Computed values

V2Mg4CuO10 in C2/m
functional: HSE06
cell volume V (Z = 8): 1472 Å³

Bi3LiO4Cl2 in Amm2
functional: r2SCAN+rVV10
cell volume V: 354.4 Å³
number of atoms in the cell: 20
volume per atom: 17.72 Å³